Calculated properties

- GaN(11−20) covered by Tl(0001): r²SCAN+rVV10 interface spacing 2.47 Å
- LaScO3(010) covered by Ni(001): r²SCAN+rVV10 interface spacing 1.64 Å
- Pt3Sn(111) on MoO2(100) (tugarinovite structure): r²SCAN+rVV10 interface spacing 2.04 Å
- LaAlO3(11−20) covered by Co(0001): r²SCAN+rVV10 interface spacing 1.64 Å
- ZnO(10−10) covered by Mo(110): r²SCAN+rVV10 interface spacing 2.03 Å
- KTaO3(110) covered by Na(110): r²SCAN+rVV10 interface spacing 1.18 Å
- Sc2O3(110) covered by TiAl(101): r²SCAN+rVV10 interface spacing 1.27 Å
- ZnAl2O4(001) covered by W(110): r²SCAN+rVV10 interface spacing 2.28 Å
- La-terminated La2SiO5(010) covered by Pb(111): r²SCAN+rVV10 interface spacing 2.89 Å
- S-terminated Ti2SC(0001) covered by Sb(0001): r²SCAN+rVV10 interface spacing 2.98 Å
- TiAl(101) on WO3(001) (monoclinic tungsten trioxide structure): r²SCAN+rVV10 interface spacing 0.81 Å
- Zr-terminated Zr2SnC(0001) covered by Au(111): r²SCAN+rVV10 interface spacing 2.29 Å